{"compound": "Na2Se3Zr", "space_group": "C2/m", "method": "r²SCAN+SOC", "undoped Seebeck coefficient at 900 K [uV/K]": 194}
{"compound": "La2O5Pd2", "space_group": "P4_2/m", "method": "r²SCAN+SOC", "remark": "The undoped crystal's own electrons and holes change the coefficient by 10 μV/K or more up to 10¹⁸ per cm³ at 900 K, and the second set's often at heavier doping and lower temperature too. Those values hang on the gap, and on giving electrons and holes the same relaxation time. r2SCAN usually makes a gap too narrow. HSE06 gives these bands a gap of 2.84 eV; The holes are so heavy that they may hop rather than move in bands, which the calculation assumes", "undoped Seebeck coefficient at 900 K [uV/K]": -638}
{"compound": "AsNbNi", "space_group": "Pnma", "method": "HSE06+SOC", "undoped thermopower at room temperature with ∇T along a [uV/K]": 6, "undoped thermopower at 600 K with ∇T along a [uV/K]": 3, "undoped thermopower at 900 K with ∇T along a [uV/K]": -1, "Seebeck tensor component S_bb at room temperature without doping [uV/K]": 2, "Seebeck tensor component S_bb at 600 K without doping [uV/K]": -8, "Seebeck tensor component S_bb at 900 K without doping [uV/K]": -16}
{"compound": "As3Sr2Zn2", "space_group": "C2/m", "method": "r²SCAN+SOC", "remark": "The undoped crystal's own electrons and holes change the coefficient by 10 μV/K or more up to 10¹⁹ per cm³ at 600 K and up to 10¹⁹ at 900 K, and the second set's often at heavier doping and lower temperature too. Those values hang on the gap, and on giving electrons and holes the same relaxation time. r2SCAN usually makes a gap too narrow. HSE06 gives these bands a gap of 0.65 eV", "intrinsic Seebeck coefficient along the least conductive principal axis at room temperature [uV/K]": -505, "intrinsic Seebeck coefficient along the least conductive principal axis at 600 K [uV/K]": -308, "intrinsic Seebeck coefficient along the least conductive principal axis at 900 K [uV/K]": -223}
{"compound": "InPSZn", "space_group": "R3m", "method": "r²SCAN+SOC", "undoped thermopower at 600 K with ∇T along a [uV/K]": -406, "undoped thermopower at 900 K with ∇T along a [uV/K]": -226, "S_c (undoped, 600 K) [uV/K]": -985, "S_c (undoped, 900 K) [uV/K]": -687}
{"compound": "Ag2Ga2SeS3", "space_group": "C2", "method": "r²SCAN+SOC", "intrinsic Seebeck coefficient along the direction of highest electrical conductivity at 900 K [uV/K]": -592, "undoped Seebeck coefficient along the second-best conducting direction at 900 K [uV/K]": -620, "intrinsic Seebeck coefficient along the least conductive principal axis at 900 K [uV/K]": -647}
{"compound": "CdHgTe2", "space_group": "R3m", "method": "r²SCAN+SOC", "remark": "The undoped crystal's own electrons and holes change the coefficient by 10 μV/K or more up to 10¹⁹ per cm³ at 300 K, up to 10¹⁹ at 600 K and up to 10²⁰ at 900 K, and the second set's often at heavier doping and lower temperature too. Those values, of which some even have their sign reversed, hang on the gap, and on giving electrons and holes the same relaxation time. r2SCAN can close a real gap. HSE06 gives these bands a gap of 0.32 eV", "undoped thermopower at room temperature with ∇T along a [uV/K]": -71, "undoped thermopower at 600 K with ∇T along a [uV/K]": -70, "undoped thermopower at 900 K with ∇T along a [uV/K]": -68, "S_c (undoped, 300 K) [uV/K]": -63, "S_c (undoped, 600 K) [uV/K]": -61, "S_c (undoped, 900 K) [uV/K]": -53}
{"compound": "AsCd2Ge2P3", "space_group": "C2", "method": "r²SCAN+SOC", "remark": "The undoped crystal's own electrons and holes change the coefficient by 10 μV/K or more up to 10¹⁸ per cm³ at 900 K, and the second set's often at heavier doping and lower temperature too. Those values hang on the gap, and on giving electrons and holes the same relaxation time. r2SCAN usually makes a gap too narrow. HSE06 gives these bands a gap of 1.34 eV", "intrinsic Seebeck coefficient along the direction of highest electrical conductivity at 600 K [uV/K]": -427, "intrinsic Seebeck coefficient along the direction of highest electrical conductivity at 900 K [uV/K]": -306, "undoped Seebeck coefficient along the second-best conducting direction at 600 K [uV/K]": -500, "undoped Seebeck coefficient along the second-best conducting direction at 900 K [uV/K]": -330, "intrinsic Seebeck coefficient along the least conductive principal axis at 600 K [uV/K]": -542, "intrinsic Seebeck coefficient along the least conductive principal axis at 900 K [uV/K]": -349}
{"compound": "N3Sr2W", "space_group": "P-1", "method": "HSE06+SOC", "intrinsic Seebeck coefficient along the direction of highest electrical conductivity at 900 K [uV/K]": -980, "undoped Seebeck coefficient along the second-best conducting direction at 900 K [uV/K]": -716, "intrinsic Seebeck coefficient along the least conductive principal axis at 900 K [uV/K]": -875}
{"compound": "CaSn4Se5", "space_group": "Immm", "method": "HSE06+SOC", "undoped Seebeck coefficient at room temperature [uV/K]": 105, "undoped Seebeck coefficient at 600 K [uV/K]": 64, "undoped Seebeck coefficient at 900 K [uV/K]": 51}
{"compound": "Ag5O4PSe", "space_group": "P4/nmm", "method": "HSE06+SOC", "undoped thermopower at 900 K with ∇T along a [uV/K]": -52, "S_c (undoped, 900 K) [uV/K]": -578}
{"compound": "AgBiS4Zr", "space_group": "Imma", "method": "r²SCAN+SOC", "remark": "The undoped crystal's own electrons and holes change the coefficient by 10 μV/K or more up to 10¹⁸ per cm³ at 900 K, and the second set's often at heavier doping and lower temperature too. Those values hang on the gap, and on giving electrons and holes the same relaxation time. r2SCAN usually makes a gap too narrow. HSE06 gives these bands a gap of 1.32 eV", "undoped Seebeck coefficient at 600 K [uV/K]": 34, "undoped Seebeck coefficient at 900 K [uV/K]": 20}
{"compound": "Y5ScN6", "space_group": "C2/m", "method": "HSE06+SOC", "intrinsic Seebeck coefficient along the direction of highest electrical conductivity at 600 K [uV/K]": -339, "intrinsic Seebeck coefficient along the direction of highest electrical conductivity at 900 K [uV/K]": -231, "undoped Seebeck coefficient along the second-best conducting direction at 600 K [uV/K]": -369, "undoped Seebeck coefficient along the second-best conducting direction at 900 K [uV/K]": -245, "intrinsic Seebeck coefficient along the least conductive principal axis at 600 K [uV/K]": -369, "intrinsic Seebeck coefficient along the least conductive principal axis at 900 K [uV/K]": -250}
{"compound": "CNb2", "space_group": "Pnma", "method": "r²SCAN+SOC", "remark": "The undoped crystal's own electrons and holes change the coefficient by 10 μV/K or more up to 10²¹ per cm³ at 300 K, up to 10²¹ at 600 K and up to 10²¹ at 900 K, and the second set's often at heavier doping and lower temperature too. Those values, of which some even have their sign reversed, hang on the overlap, and on giving electrons and holes the same relaxation time. r2SCAN can close a real gap", "undoped Seebeck coefficient at room temperature [uV/K]": -29, "undoped Seebeck coefficient at 600 K [uV/K]": -45, "undoped Seebeck coefficient at 900 K [uV/K]": -49}
{"compound": "CuGaS2", "space_group": "Pmn2_1", "method": "r²SCAN+SOC", "remark": "The undoped crystal's own electrons and holes change the coefficient by 10 μV/K or more up to 10¹⁹ per cm³ at 300 K, up to 10²⁰ at 600 K and up to 10²⁰ at 900 K, and the second set's often at heavier doping and lower temperature too. Those values, of which some even have their sign reversed, hang on the gap, and on giving electrons and holes the same relaxation time. r2SCAN can close a real gap. HSE06 gives these bands a gap of 0.73 eV", "undoped thermopower at room temperature with ∇T along a [uV/K]": 12, "undoped thermopower at 600 K with ∇T along a [uV/K]": 34, "undoped thermopower at 900 K with ∇T along a [uV/K]": 23, "Seebeck tensor component S_bb at room temperature without doping [uV/K]": -128, "Seebeck tensor component S_bb at 600 K without doping [uV/K]": -135, "Seebeck tensor component S_bb at 900 K without doping [uV/K]": -140}
{"compound": "rhombohedral B4C", "method": "r²SCAN+SOC", "undoped Seebeck coefficient at 900 K [uV/K]": 356}